We ran DFT-PBE on monoclinic TaW4 (space group C2/m, #12) and found that its conventional cell volume is 163.5 Å³, its number of formula units Z is 2 and its volume per atom is 16.35 Å³.